When nickel (spin polarisation off) is calculated with r2SCAN+rVV10, the mass density is 9.50 g cm⁻³, the cohesive energy Ec is 4.77 eV/atom and the DOS at EF is 3.38 per eV per atom. In experiments on Ni (Fm-3m), the cohesive energy is 4.435 eV per atom (0 K). In experiments on Ni (fcc, Fm-3m), the density is 8.9 g/cm³ (298 K).
When Ag2AlGeSe4 (space group I-4) is calculated with r2SCAN+rVV10, the mass density is 5.15 g cm⁻³.